Crystal, Space group, Functional, Remark, Result
KLiMgSe2, I-4m2, r2SCAN meta-GGA, -, conventional cell volume 250.5 Å³; number of atoms in the cell 10; volume per atom 25.05 Å³
Ba6Au2Al, Fmmm, DFT (PBEsol), -, conventional cell volume 1437 Å³; number of formula units Z 4; volume per atom 39.91 Å³
KCr2Te2, I4/mmm, DFT (PBE), -, conventional cell volume (Z = 2) 275.3 Å³
B4N3P, Cm, DFT (PBE), -, conventional cell volume (16 atoms) 117.5 Å³
Ca2Pd6Ga, C2/m, PET-OMAD-S (machine-learned potential), -, conventional cell volume 317.1 Å³; number of atoms in the cell 18; volume per atom 17.62 Å³
eta-AuSn4, Ccce, DFT (PBEsol), -, conventional cell volume 496.8 Å³; number of atoms in the cell 20
MnRhIrPt, Pmmm, r2SCAN meta-GGA, -, conventional cell volume (Z = 1) 56.68 Å³
Co3Pd3HfGe4, Pm, PET-OMat-S (machine-learned potential), -, conventional cell volume 161.9 Å³; number of atoms in the cell 11
LuZrN2, P4/mmm, HSE06 hybrid DFT, -, conventional cell volume (4 atoms) 50.23 Å³
B3P2As, P3m1, r2SCAN meta-GGA, -, conventional cell volume (Z = 1) 73.89 Å³
In3GaN3Sb, Cm, r2SCAN meta-GGA, -, conventional cell volume (16 atoms) 314.6 Å³
Mn4GaAl5, P4/mmm, r2SCAN meta-GGA, -, conventional cell volume 142.1 Å³; number of formula units Z 1
Hf4BN2, Imma, r2SCAN meta-GGA, -, conventional cell volume 391.4 Å³; number of atoms in the cell 28; volume per atom 13.98 Å³
Cd5S3Se2, R3m, DFT (PBE), -, conventional cell volume (hexagonal axes) 828.4 Å³; number of formula units Z 3; volume per atom 27.61 Å³
La3Si2, P4/mbm, optB86b-vdW, -, conventional cell volume 273.3 Å³; number of formula units Z 2; volume per atom 27.33 Å³
Rb2CdGe, Cmcm, r2SCAN meta-GGA, -, conventional cell volume (16 atoms) 598.0 Å³; volume per atom 37.37 Å³
WCu3, Immm, PET-OMat-S (machine-learned potential), -, conventional cell volume (Z = 2) 102.9 Å³; volume per atom 12.86 Å³
rhombohedral perovskite rubidium germanium triiodide, -, DFT-LDA, -, conventional cell volume (hexagonal axes) 578.7 Å³; number of formula units Z 3
GaAl3N3As, Pm, HSE06 hybrid DFT, -, conventional cell volume (8 atoms) 104.8 Å³
AgGa2AsTe2, I-4m2, r2SCAN meta-GGA, -, conventional cell volume 334.4 Å³; number of formula units Z 2
YInRu2O7, Imma, DFT (PBEsol), not the ground state; doubtful, conventional cell volume 503.7 Å³; number of formula units Z 4
PtNiIrAl3, P4mm, PET-OMat-S (machine-learned potential), -, conventional cell volume 81.05 Å³; number of formula units Z 1; volume per atom 13.51 Å³
FeCo4Al3, P4/mmm, r2SCAN meta-GGA, -, conventional cell volume 91.12 Å³; number of formula units Z 1
La3Ge2Cl, C2/m, r2SCAN meta-GGA, -, conventional cell volume (Z = 4) 717.8 Å³